Simulation summary

Within DFT-r2SCAN, the Li4TeO5(-121) surface (P-1) (0.5 O (out of Li4TeO5) termination above Li4TeO4.5 (out of Li4TeO5) and Li4TeO5) is found to have a shift of the outer O atoms toward the vacuum, relative to the slab midplane of 0.11 Å.